When Cr₂ZrVO₆ in #163 is calculated with r2SCAN meta-GGA, the unit cell volume is 210.4 Å³, the number of formula units Z is 2 and the volume per atom is 10.52 Å³.

When Cu₂HgSnSe₃Te in #8 is calculated with SevenNet-0 (machine-learned potential), the unit cell volume (Z = 2) is 431.3 Å³ and the volume per atom is 26.95 Å³.

When H5NF2 in Imm2 is calculated with PET-MAD-S 1.6+D3(BJ) (machine-learned potential), the cell volume V is 134.6 Å³ and the number of atoms in the cell is 16.

We ran PBE+U on LuMn4Cu3O12 in Im-3 and found that its unit cell volume (40 atoms) is 403.2 Å³.

When GeSc2Se2Te2 in R-3m is calculated with r2SCAN meta-GGA, the unit cell volume (hexagonal axes, Z = 3) is 630.7 Å³.

When C₄H₇NO₂S in #19 is calculated with r2SCAN+rVV10, the volume of the conventional unit cell is 531.0 Å³ and the number of formula units Z is 4.

When Pd2AsTe in P-6m2 is calculated with MACE-MPA-0 (machine-learned potential), the unit cell volume is 80.29 Å³ and the number of formula units Z is 1.

When Hf₂Nb₂N₃ in #44 is calculated with DFT (PBEsol), the volume of the unit cell (14 atoms) is 172.8 Å³.

We ran DFT (PBEsol) on Zr₃P in #82 and found that its volume of the conventional unit cell is 613.3 Å³ and its number of formula units Z is 8.

We ran r2SCAN meta-GGA on BaVNiSb₂ in #119 and found that its volume of the conventional unit cell is 254.6 Å³, its number of atoms in the cell is 10 and its volume per atom is 25.46 Å³.

When Ca2AlGe in Amm2 is calculated with r2SCAN meta-GGA, the conventional cell volume (Z = 2) is 210.6 Å³ and the volume per atom is 26.33 Å³.

When anhydrous beryllium sulfate in #216 is calculated with DFT (PBE), the unit cell volume is 363.8 Å³ and the number of atoms in the cell is 24.

We ran r2SCAN meta-GGA on BaRhBi₂ in #63 and found that its volume of the unit cell (Z = 4) is 482.7 Å³.

We ran r2SCAN meta-GGA on barium platinate in #186 and found that its conventional cell volume (10 atoms) is 156.5 Å³.

We ran r2SCAN+U on Ba16ZnSc7Mo8O48 in Fmmm and found that its unit cell volume (320 atoms) is 4394 Å³.

When Rh₃GaTe in #129 is calculated with r2SCAN meta-GGA, the conventional cell volume (10 atoms) is 164.6 Å³.